DFT results

formula  symmetry  case  method  100 × F_cubic/F_harmonic at classical thermal displacements  four-phonon share of heat-carrying phonon scattering in per cent  percentage of κ_lat carried by phonon coherences
NaPr2S2O8F3  #15  at a temperature of 300 K  r²SCAN  13  14  25
MgFeRhO4  P4122  at 300 K  r2SCAN+U  16  3  2
BaZnBe2B2O6F2  #147  at a temperature of 300 K  r²SCAN  13  6  7
Li4GeO4  Cmcm  at 600 K  r²SCAN  28  11  19
Cu4MnSi2S7  C2  at 300 K  r²SCAN  20  13  4
SrLiC3O3N3  #15  at a temperature of 300 K  r²SCAN  11  12  18
VCaF4  #109  at a temperature of 300 K  r2SCAN+U  22  15  11
stannite ZnCu2SiS4  -  at a temperature of 300 K  r²SCAN  20  13  2